Simulation summary

r2SCAN+rVV10 run on La8PtP3Te4 (space group R-3m, #166) finished: unit cell volume (hexagonal axes) = 1473 Å³, number of formula units Z = 3
MACE-MPA-0 (machine-learned potential) run on SiGeO4 (space group C222_1, #20) finished: unit cell volume = 376.2 Å³, number of formula units Z = 4
DFT (PBEsol) run on Zr4MnPd3 (space group P4/mmm) finished: cell volume = 138.6 Å³, number of atoms in the cell = 8
DFT (PBE) run on AuGa3 (space group Pm-3n, #223) finished: cell volume (8 atoms) = 150.6 Å³
DFT (PBE) run on NaLaHfZrO6 (space group F-43m, #216) finished: volume of the unit cell = 561.2 Å³, number of atoms in the cell = 40
r2SCAN+rVV10 run on Sr2LaInSe4 (space group Cmmm, #65) finished: unit cell volume (Z = 2) = 494.6 Å³
r2SCAN+rVV10 run on Au2AsS2 (space group P-1, #2) finished: volume of the unit cell = 239.9 Å³, number of formula units Z = 2
DFT (PBEsol) run on Ti6IrPd (space group I4/mmm, #139) finished: conventional cell volume = 249.1 Å³, number of atoms in the cell = 16
DFT (r2SCAN) run on HoMnFeGaC (space group C2/m, #12) finished: volume of the conventional unit cell = 293.2 Å³, number of formula units Z = 4
vdW-DF-cx run on Pd2S3 (space group Pmmn) finished: unit cell volume = 209.4 Å³, number of atoms in the cell = 10
DFT (r2SCAN) run on Rh2SnAs (space group P2_1/c, #14) finished: unit cell volume = 269.9 Å³, number of formula units Z = 4, volume per atom = 16.87 Å³
DFT (r2SCAN) run on K2SrSi4 (space group P2_13, #198) finished: volume of the conventional unit cell = 832.7 Å³, number of formula units Z = 4, volume per atom = 29.74 Å³
DFT (r2SCAN) run on Ti3P (space group P4_2/n, #86) finished: cell volume V = 491.5 Å³, number of formula units Z = 8, volume per atom = 15.36 Å³
DFT (LDA) run on Sr2CuO2Cl (space group R-3m, #166) finished: volume of the conventional unit cell (hexagonal axes) = 358.0 Å³, number of atoms in the cell = 18, volume per atom = 19.89 Å³
DFT (PBEsol) run on CdSnZnO3 (space group P2_1/m, #11) finished: cell volume = 166.4 Å³, number of atoms in the cell = 12
DFT (PBEsol) run on BIn2N3 (space group P3m1) finished: unit cell volume = 73.46 Å³, number of atoms in the cell = 6
DFT (r2SCAN) run on NiZn2 (space group Cmcm) finished: conventional cell volume (Z = 4) = 146.9 Å³
DFT (r2SCAN) run on LiSb3O8 (space group P2_1/c, #14) finished: volume of the unit cell (Z = 2) = 272.4 Å³
DFT (PBEsol) run on BeMg4Te5 (space group I-4, #82) finished: volume of the conventional unit cell = 616.0 Å³, number of formula units Z = 2
DFT (r2SCAN) run on LiAuIn4 (space group P4/nbm, #125) finished: unit cell volume (Z = 2) = 259.2 Å³
PET-OMAD-S (machine-learned potential) run on InAl5As3P3 (space group P3m1, #156) finished: unit cell volume (12 atoms) = 269.0 Å³
r2SCAN+rVV10 run on willemite-type Zn2GeO4 finished: unit cell volume (hexagonal axes, 126 atoms) = 1657 Å³
rSCAN run on Be2TeS (space group P-4m2, #115) finished: volume of the conventional unit cell = 73.18 Å³, number of formula units Z = 1
DFT (r2SCAN) run on La2Be30Si3 (space group P-6) finished: unit cell volume (35 atoms) = 361.6 Å³, volume per atom = 10.33 Å³
PET-MAD-S 1.6 (machine-learned potential) run on ZnSe (space group P6_3/mmc, #194) finished: unit cell volume (Z = 2) = 75.97 Å³
DFT (r2SCAN) run on HfTiNi2 (space group P21/m) finished: cell volume V (8 atoms) = 118.0 Å³
DFT (r2SCAN) run on Zn(OH)2 (space group Cmc2_1, #36) finished: unit-cell volume (Z = 4) = 168.4 Å³
vdW-DF-C09 run on Ru2Pt (space group I4/mmm, #139) finished: cell volume = 84.32 Å³, number of atoms in the cell = 6
DFT (r2SCAN) run on Pd3Pb2As (space group Cmc2_1, #36) finished: unit cell volume = 483.6 Å³, number of atoms in the cell = 24
DFT (r2SCAN) run on ScIn2N3 (space group P6_3mc, #186) finished: unit cell volume (12 atoms) = 181.9 Å³
r2SCANh run on monoclinic CePO4 finished: unit-cell volume = 300.7 Å³, number of formula units Z = 4, volume per atom = 12.53 Å³
GFN1-xTB (tight binding) run on In5AlN6 (space group R3, #146) finished: cell volume V (hexagonal axes, 36 atoms) = 594.3 Å³